- triclinic MgS<sub>2</sub>O<sub>7</sub> [P-1], substitutional N impurity at the O site (N<sub>O</sub>), lattice site 2i, frac. coords [0.22, 0.52, 0.86]: r2SCAN with HSE06 band edges transition level above valence band (0/-1) 2.99 eV, transition level below conduction band (0/-1) 4.87 eV
- rhombohedral CaGeB<sub>2</sub>O<sub>6</sub> [R-3], substitutional F impurity at the O site (F<sub>O</sub>): HSE06 transition level above valence band (+1/-1) 4.81 eV, transition level below conduction band (+1/-1) 1.89 eV
- orthorhombic Al<sub>4</sub>BaO<sub>7</sub> [Pnma], Ba self-interstitial (Ba<sub>i</sub>): r2SCAN with HSE06 band edges (remark: further charges may be stable) transition level above valence band (+2/+1) 5.16 eV
- amorphous O<sub>0.6667</sub>Si<sub>0.3333</sub>, substitutional P impurity at the O site (P<sub>O</sub>), site-averaged: HSE06 (remark: this method failed its lab check; a learned potential made the glass; HSE06 spreads holes too much in silica) transition level above valence band (+1/0) 2.63 eV, transition level below conduction band (+1/0) 4.86 eV, transition level above valence band (0/-1) 4.89 eV, transition level below conduction band (0/-1) 2.61 eV
- m-ZrO<sub>2</sub>, La–Ga complex (La<sub>Zr</sub>–Ga<sub>Zr</sub>): HSE06 (remark: the host may rearrange around Ga_Zr–La_Zr(+1); a lower state of Ga_Zr–La_Zr(+1) may be missing; the host may rearrange around Ga_Zr–La_Zr(0)) transition level above valence band (+1/0) 0.40 eV, transition level below conduction band (+1/0) 4.80 eV
- monoclinic Zn<sub>3</sub>TeS<sub>2</sub> [Cc], S vacancy (V<sub>S</sub>), at (0.4, 0.26, 0.64), Wyckoff 4a: DD-RSH-CAM (remark: further charges may be stable) transition level above valence band (+2/0) 1.36 eV, transition level below conduction band (+2/0) 1.73 eV, transition level above valence band (0/-2) 2.46 eV, transition level below conduction band (0/-2) 0.63 eV
- triclinic GaBi<sub>25</sub>O<sub>39</sub> [P1], substitutional Ni impurity at the Ga site (Ni<sub>Ga</sub>): r2SCAN with HSE06 band edges transition level above valence band (0/-1) 1.92 eV, transition level below conduction band (0/-1) 1.50 eV, transition level above valence band (-1/-3) 3.19 eV
- beta-TeO<sub>2</sub> [Pbca], substitutional Cl impurity at the O site (Cl<sub>O</sub>), crystallographic site 8c, frac. coords. [0.21, 0.08, 0.67]: r2SCAN+rVV10 with HSE06 band edges transition level above valence band (+1/-1) 2.65 eV, transition level below conduction band (+1/-1) 0.64 eV
- orthorhombic InBi<sub>2</sub>AgS<sub>5</sub> [Cmc2<sub>1</sub>], Bi vacancy (V<sub>Bi</sub>), at (0, 0.35, 0.28), Wyckoff 4a: r2SCAN with HSE06 band edges (remark: further charges may be stable) transition level above valence band (+1/-1) 0.56 eV, transition level below conduction band (+1/-1) 1.30 eV, transition level above valence band (-1/-3) 0.66 eV, transition level below conduction band (-1/-3) 1.20 eV
- Sr3Al2As4 [C2/c], As vacancy, site 8f at 0.16 0.08 0.57: HSE06 (remark: further charges may be stable) transition level above valence band (0/-1) 1.33 eV, transition level below conduction band (0/-1) 0.45 eV
- In6MoO12 [R-3], N on O's site, site 18f at 0.02 0.18 0.88: r2SCAN with HSE06 band edges (remark: further charges may be stable) transition level above valence band (+3/-1) 2.02 eV, transition level below conduction band (+3/-1) 1.65 eV
- KTlO2 [R-3m], interstitial H: DD-RSH-CAM transition level above valence band (+1/0) 2.97 eV, transition level below conduction band (+1/0) 0.03 eV
- triclinic Li<sub>2</sub>C<sub>6</sub>H<sub>4</sub>O<sub>8</sub>S<sub>2</sub>·2H<sub>2</sub>O [P-1], substitutional N impurity at the O site (N<sub>O</sub>), lattice site 2i, frac. coords [0.11, 0.86, 0.65]: DD-RSH-CAM (remark: further charges may be stable) transition level above valence band (+1/0) 0.58 eV, transition level below conduction band (+1/0) 5.53 eV, transition level above valence band (0/-1) 2.70 eV, transition level below conduction band (0/-1) 3.40 eV
- chalcopyrite MgSiAs2 [I-42d], As vacancy: HSE06 transition level above valence band (0/-1) 1.01 eV, transition level below conduction band (0/-1) 0.79 eV
- hexagonal La<sub>2</sub>O<sub>3</sub>, Si–F complex (Si<sub>La</sub>–F<sub>O</sub>): HSE06 (remark: some electrons of F_O–Si_La(-5) may be the host's own; F_O–Si_La(-5) may not be converged; the host may rearrange around F_O–Si_La(-5)) transition level above valence band (0/-5) 4.78 eV, transition level below conduction band (0/-5) 0.53 eV
- rhombohedral MgCaSe<sub>2</sub> [R-3m], substitutional Br impurity at the Se site (Br<sub>Se</sub>): HSE06 transition level above valence band (+1/0) 3.33 eV, transition level below conduction band (+1/0) 0.03 eV
- stannite SnCdAg<sub>2</sub>S<sub>4</sub>, Ag vacancy (V<sub>Ag</sub>): HSE06 transition level above valence band (0/-1) 0.09 eV, transition level below conduction band (0/-1) 1.22 eV
- stannite-type SnZnCu<sub>2</sub>Se<sub>4</sub>, substitutional Mg impurity at the Cu site (Mg<sub>Cu</sub>): HSE06 transition level above valence band (+1/0) 0.60 eV, transition level below conduction band (+1/0) 0.01 eV
- orthorhombic Ti<sub>3</sub>Ba<sub>4</sub>O<sub>10</sub> [Fmm2], substitutional F impurity at the O site (F<sub>O</sub>), crystallographic site 8c, frac. coords. [0, 0.2, 0.52]: r2SCAN with HSE06 band edges transition level above valence band (+1/0) 3.37 eV, transition level below conduction band (+1/0) 0.47 eV
- Ba3(AsO4)2 [R-3m], Si on As's site: r2SCAN with HSE06 band edges (remark: further charges may be stable) transition level above valence band (0/-1) 1.57 eV, transition level below conduction band (0/-1) 4.71 eV
- orthorhombic SiSe<sub>2</sub>, substitutional Cr impurity at the Si site (Cr<sub>Si</sub>): HSE06 transition level above valence band (0/-1) 0.88 eV, transition level below conduction band (0/-1) 1.82 eV
- MgO [Fm-3m], Ti on Mg's site next to a vacancy of Mg: HSE06 transition level above valence band (+2/+1) 0.06 eV, transition level below conduction band (+2/+1) 6.48 eV, transition level above valence band (+1/0) 0.43 eV, transition level below conduction band (+1/0) 6.11 eV, transition level above valence band (0/-1) 3.98 eV, transition level below conduction band (0/-1) 2.56 eV
- amorphous Ga2O3, electrons trapped by the film itself, mean over sites: HSE06 (remark: this method failed its lab check; a learned potential made the glass; only 1 of 6 sites gave a value) transition level above valence band (0/-1) 5.05 eV, transition level below conduction band (0/-1) -1.37 eV, transition level above valence band (-1/-2) 3.06 eV, transition level below conduction band (-1/-2) 0.62 eV
- rhombohedral MoSc<sub>6</sub>O<sub>12</sub> [R-3], antisite Mo on the Sc sublattice (Mo<sub>Sc</sub>): HSE06 (remark: further charges may be stable) transition level above valence band (+3/+2) 2.76 eV, transition level below conduction band (+3/+2) 1.03 eV, transition level above valence band (+2/+1) 3.07 eV, transition level below conduction band (+2/+1) 0.73 eV